First-principles data

Crystal; Symmetry; Case; Method; Coherence fraction κC/κL at 300 K (MLIP, BTE, one element's mass changed) [%]; 4ph share of the total scattering rate of heat-carrying phonons at 300 K (phonon BTE with an ML potential, mass substitution on one element) [%]; Mean free path Λ50 at which the normalized cumulative κ_lat reaches 0.5 (BTE with an ML potential, one element's mass modified, T = 300 K) [nm]; κ_lat(300 K) along the a axis from the BTE with MLIP force constants and mass substitution on one element [W/(m K)]; BTE-calculated LTC along the b axis at 300 K using a machine-learned force field with one element assigned a different mass [W/(m K)]; Lattice thermal conductivity along the c axis at 300 K (BTE, machine-learning potential) with the atomic mass of one element changed [W/(m K)]
zinc monosulfide; F4̄3m; temperature: 300, grain: 20, mass of: S, mass: 65.4; Boltzmann equation in PET-MAD, on a structure that the potential relaxed and DFT didn't, with S's mass set to 65.4; 1.11; 13.4; 108.6; 25.18; 25.18; 25.18